crystal  symmetry  case  method  result
Li₆SeO₆  R-3  -  r2SCAN  energy above the hull (EAH) 4 meV per atom; cohesion energy 4.02 eV per atom; crystallographic density D_x 3.14 g/cm³
TiO(SO₄)  C2/c  -  r2SCAN  infrared intensity sum 11739 km/mol; highest longitudinal-optic (LO) polar mode frequency 1326 cm^-1
AgGa2Te3I  Cm  -  r2SCAN  bulk modulus B_0 26 GPa
LaCo4Sn3Sb9  R3  temperature: 300, bands: hse06, carriers: electrons, doping: 19  AMSET without the carriers' screening of phonons (r²SCAN's bands fitted to HSE06's, with spin-orbit coupling)  AMSET-calculated electron mobility μ_e at 300 K 166 cm² V⁻¹ s⁻¹; AMSET electron mobility along the second-best axis at 300 K 172 cm² V⁻¹ s⁻¹; ratio of POP to total scattering rate for electrons in the pristine crystal at T = 300 K 96 %; Fröhlich scattering rate for electrons in the pristine material at 300 K 20.4 per ps; electron mobility at n = 10¹⁹ cm⁻³ and 300 K (AMSET) 141 cm² V⁻¹ s⁻¹; electrical conductivity at an electron concentration of 10¹⁹ cm⁻³ and 300 K (AMSET) 226 S/cm